DFT (r2SCAN) predicts that Ca3MgCu (P21/m) has a unscreened plasma energy of free electrons of 3.72 eV, a least unscreened plasma energy over polarisations of 3.16 eV, a lowest plasmon of 9.36 eV, a plasmonic quality −ε1/ε2 at 633 nm of 2.0, a sunlight absorbed by an opaque piece of 23 % and a daylight through a 10 nm film of 57 %.
DFT (r2SCAN) gives orthorhombic GaInLa (Imma, no. 74) an electrons per atom (filled shells, In 5p) of 2.2, a band centre from the Fermi level (filled shells, In 5p) of -2.12 eV, an electrons per atom (filled shells, Ga 4s) of 1.0, a band centre from the Fermi level (filled shells, Ga 4s) of -6.67 eV, an electrons per atom (filled shells, Ga 4p) of 2.2 and a band centre from the Fermi level (filled shells, Ga 4p) of -2.30 eV.
DFT (r2SCAN) predicts that orthorhombic BiNiMg4 (Immm, no. 71) has a colour CIELAB (L*) of 83, a colour CIELAB (a*) of 0.00, a colour CIELAB (b*) of 0.00 and a colour CIELAB (C*) of 1.
DFT (LDA) predicts that cubic InZnScMg (F-43m, no. 216) has a density of states within about 0.2 eV of the Fermi level of 0.368 states/eV per atom and a mean Fermi velocity of 5.206 10⁵ m/s.
r2SCAN+rVV10 predicts that RbNa2SbCl6 (R3) has an electron density of states mass of 1.6 m_e, an effective density of conduction states at 300 K of 5.2e+19 per cm³, a distance to the next conduction band of 0.23 eV, a hole mass of 19 m_e, a hole density of states mass of 21 m_e and an effective density of valence states at 300 K of 2.4e+21 per cm³.
PBEsol+DMFT predicts that potassium at the lanthanum position (K_La) in tetragonal Co2LaBP (I4mm, no. 107) (1 in every 5 substituted) has a largest lasting moment of a d shell in the paramagnet of 0.132 μB and a largest instantaneous moment of a d shell of 1.399 μB.
DFT-PBEsol gives rhombohedral ZnMg3Se4 (R-3m, no. 166) a hole mass (harmonic mean over directions) of 0.563 m_e, a shear modulus (Hill average) of 41.07 GPa, a Young's modulus (Hill average) of 102.8 GPa, an elastic constant C11 of 124.2 GPa and an elastic constant C12 of 43.50 GPa.
DFT (r2SCAN) predicts that kesterite-type copper magnesium tin selenide has a net moment of 0.0 μB per atom.
DFT (r2SCAN) predicts that trigonal Al2GaSb3 (P3m1, no. 156) has a lowest optical phonon at the zone centre (negative if imaginary) of 49.59 cm⁻¹, a mean lattice thermal conductivity at 300 K of 40.32 W/(m K), a lattice thermal conductivity across the c axis at 300 K of 42.49 W/(m K), a lattice thermal conductivity along the c axis at 300 K of 35.99 W/(m K) and a mean lattice thermal conductivity at 300 K with a single isotope of each element of 41.25 W/(m K).
hybrid DFT (HSE06) gives trigonal PaMnSbO6 (P-31c, no. 163) a computed least direct gap of 4.13 eV and a computed band gap with spin-orbit coupling of 3.85 eV.
DFT (r2SCAN) gives tetragonal AuRh3La2Ge4 (P-4m2, no. 115) a field gradient Vzz (La) of 3.68 ×10²¹ V/m², a field gradient's asymmetry (La) of 0.46, a quadrupole coupling size (La) of 18.3 MHz and a highest NQR line (La) of 3.85 MHz.
DFT (r2SCAN) predicts that orthorhombic cobalt ditelluride has an elastic constant (C11) of 145 GPa, an elastic constant (C12) of 48.4 GPa, an elastic constant (C13) of 42.7 GPa, an elastic constant (C22) of 139 GPa, an elastic constant (C23) of 35.5 GPa and an elastic constant (C33) of 141 GPa.